Simulation summary

Task: estimate the DFT (PBE) result for TiCrC2 (P4/mmm) (remark: doubtful).
Answer: volume of the unit cell 36.87 Å³ and number of formula units Z 1